Computed values

[DFT-r2SCAN] cubic CGeTh3 [Pm-3m, no. 221]: total spin moment = 0.00 μB/formula unit
[DFT-PBE] thortveitite-type cadmium diarsenate [C2/m, no. 12]: total spin moment = 0.00 μB/formula unit